Q: What does LDA give for Al<sub>2</sub>O<sub>3</sub> [P6<sub>3</sub>/mmc, No. 194]?
A: The cell volume V (10 atoms) is 88.41 Å³.

Q: What does HSE06 give for W5Mo4 [C2/m]?
A: The unit cell volume is 281.5 Å³, the number of atoms in the cell is 18 and the volume per atom is 15.64 Å³.

Task: estimate the EAM (force field) result for Pt<sub>4</sub>NiAg [P4/mmm, No. 123].
Answer: unit cell volume 86.42 Å³, number of atoms in the cell 6 and volume per atom 14.40 Å³

Q: What does r²SCAN+rVV10 give for Sn<sub>3</sub>Se<sub>2</sub>Br<sub>2</sub> [P2<sub>1</sub>/m, No. 11]?
A: The volume of the unit cell is 414.4 Å³ and the number of atoms in the cell is 14.

Q: What does MACE-MPA-0 (machine-learned potential) give for Fe<sub>4</sub>PtNi<sub>3</sub> [Cmmm, No. 65]?
A: The conventional cell volume (Z = 2) is 194.0 Å³.

Q: What does PBEsol give for Pt<sub>3</sub>Rh<sub>5</sub> [I4/mmm, No. 139]?
A: The volume of the conventional unit cell (Z = 2) is 224.8 Å³ and the volume per atom is 14.05 Å³.

Task: estimate the PET-MAD-S 1.6+D3(BJ) (machine-learned potential) result for Zr2PbGeS6Se2 [Cm].
Answer: cell volume 574.5 Å³ and number of formula units Z 2

Q: What does rVV10 give for Pt4SeS5Te2 [P1]?
A: The unit-cell volume is 253.6 Å³ and the number of formula units Z is 1.

Q: What does HSE06 give for SrZnAsP [Imm2, No. 44]?
A: The volume of the conventional unit cell (16 atoms) is 352.8 Å³.

Q: What does PW91 give for VSnS<sub>4</sub> [Cmmm, No. 65]?
A: The unit cell volume (Z = 2) is 257.9 Å³ and the volume per atom is 21.49 Å³.

Q: What does r²SCAN+rVV10 give for AgC2Sb [P-1]?
A: The unit cell volume (Z = 20) is 1345 Å³.

Task: estimate the r2SCAN result for In3AlBi4 [P-4m2].
Answer: unit-cell volume 295.3 Å³ and number of formula units Z 1

Task: estimate the SevenNet-l3i5 (machine-learned potential) result for ordered InGa<sub>0.5</sub>Al<sub>0.5</sub>O<sub>3</sub> [R3, No. 146].
Answer: unit-cell volume (hexagonal axes) 336.4 Å³ and number of atoms in the cell 30

Q: What does MACE-MPA-0 (machine-learned potential) give for MnFe<sub>2</sub>Ru [I4/mmm, No. 139]?
A: The unit cell volume (Z = 2) is 94.87 Å³.

Q: What does PBEsol give for Sr<sub>2</sub>IrGaO<sub>6</sub> [C2/m, No. 12]?
A: The cell volume (Z = 2) is 238.1 Å³ and the volume per atom is 11.90 Å³.

Task: estimate the r2SCAN result for Zr2Ni4GaSb [C2/m].
Answer: cell volume V (16 atoms) 242.0 Å³

Q: What does r²SCAN+SOC give for BaCa [Fd-3m, No. 227]?
A: The unit-cell volume is 829.5 Å³ and the number of formula units Z is 8.

Task: estimate the r²SCAN+rVV10 result for BaLuCuTe<sub>2</sub>Se [Cmcm, No. 63].
Answer: unit-cell volume (24 atoms) 671.0 Å³ and volume per atom 27.96 Å³

Q: What does HSE06+D3 give for POI<sub>3</sub> [Pmn2<sub>1</sub>, No. 31]?
A: The volume of the conventional unit cell (10 atoms) is 409.4 Å³.

Task: estimate the PBEsol result for HfTi<sub>2</sub>C [Cmmm, No. 65].
Answer: cell volume 121.5 Å³, number of formula units Z 2 and volume per atom 15.19 Å³

Task: estimate the HSE06 result for Mn<sub>2</sub>IrRh<sub>2</sub>PtAl<sub>2</sub> [P-4m2, No. 115].
Answer: unit cell volume (8 atoms) 111.4 Å³

Task: estimate the PBEsol result for Ba<sub>2</sub>IrAl [R3m, No. 160].
Answer: cell volume V (hexagonal axes, 12 atoms) 423.1 Å³ and volume per atom 35.26 Å³

Q: What does LDA give for Cd7SeTe6 [R-3m]?
A: The unit cell volume (hexagonal axes) is 1089 Å³ and the number of formula units Z is 3.

Task: estimate the GFN1-xTB (tight binding) result for CoNi3Si8 [Pmmm].
Answer: cell volume (12 atoms) 174.8 Å³